HSE06 predicts that CsTa(PO4)2 (space group C2/m) has a volume of the conventional unit cell (Z = 2) of 418.8 Å³ and a volume per atom of 17.45 Å³.